Calculations on MgGeP2 (space group No. 122) (+3% (001) biaxial strain, out-of-plane dimension fixed) with DFT-r2SCAN yield a strong-absorption onset (α = 10 μm⁻¹) of 2.321 eV, a reflectance at 589 nm of 33.64 %, a RI at 589 nm of 3.760, an Im(ñ) at 589 nm of 0.087, a RI at 193 nm of 1.594 and an Im(ñ) at 193 nm of 2.415.
With DFT-PBEsol, we obtain for BiNbO4 (space group No. 36) a strong-absorption onset (α = 10 μm⁻¹) of 3.199 eV, a reflectance at 589 nm of 23.19 %, a RI at 589 nm of 2.858, an Im(ñ) at 589 nm of 0.000, a RI at 193 nm of 1.864 and an Im(ñ) at 193 nm of 1.671.
With DFT-r2SCAN, we obtain for MgCd3Se3Te (space group No. 25) (in the unit cell of MgPb3Se3Te) (remark: doubtful: a control may not isolate what it is meant to, or may not be quite as described) a strong-absorption onset (α = 10 μm⁻¹) of 1.951 eV, a reflectance at 589 nm of 33.16 %, a RI at 589 nm of 3.593, an Im(ñ) at 589 nm of 0.638, a RI at 193 nm of 1.843 and an Im(ñ) at 193 nm of 1.396.
With DFT-PBEsol, we obtain for BaCaAl4O8 (space group No. 6) (ε_biax = -1.5% in the (100) plane) a strong-absorption onset (α = 10 μm⁻¹) of 5.401 eV, a reflectance at 589 nm of 9.992 %, a RI at 589 nm of 1.924, an Im(ñ) at 589 nm of 0.000, a RI at 193 nm of 2.264 and an Im(ñ) at 193 nm of 0.333.
Calculations on GaAl4N2P3 (space group No. 119) with DFT-r2SCAN yield a strong-absorption onset (α = 10 μm⁻¹) of 3.332 eV, a reflectance at 589 nm of 24.46 %, a RI at 589 nm of 2.944, an Im(ñ) at 589 nm of 0.181, a RI at 193 nm of 2.245 and an Im(ñ) at 193 nm of 2.426.